When Sr2MgZn [P4mm, No. 99] is calculated with rVV10 (remark: doubtful: it relaxed to a cell whose proportions differ from the given one's by over 8%), the near-Fermi-level density of states (DOS, window half-width ≈ 0.2 eV) is 0.772 states/eV per atom and the average Fermi velocity is 4.071 10⁵ m/s.

We ran r2SCAN meta-GGA on Pt3Cu2Ag [P-3m1, No. 164] and found that its CIELAB lightness is 83, its CIELAB a* is 1, its CIE 1976 b* coordinate is 4 and its C* is 4.